First-principles data

## cubic La3Sb5O12 in I-43m, No. 217
r²SCAN results
unit cell volume: 1402 Å³
number of formula units Z: 4
volume per atom: 17.52 Å³

## WO3 in R-3c
CHGNet 0.3.0 (machine-learned potential) results
remark: doubtful
unit cell volume (hexagonal axes): 346.4 Å³
number of atoms in the cell: 24